Simulation summary

| Crystal | Space group | Functional | Result |
|---|---|---|---|
| Ba2Zn3Ga5 | Ibam | r²SCAN | energy above hull 20 meV/atom; cohesive energy 2.68 eV/atom; states at Fermi level 0.35 per eV per atom; unenhanced Sommerfeld coefficient 8.2 mJ/(mol K²); density 6.19 g/cm³ |
| La2 Ni1 Pt3 Sb4 | P-4m2 | r²SCAN | energy above hull 54 meV/atom; cohesive energy 4.88 eV/atom; states at Fermi level 0.32 per eV per atom; unenhanced Sommerfeld coefficient 7.5 mJ/(mol K²); density 10.4 g/cm³; formation energy with spin-orbit coupling -0.888 eV/atom |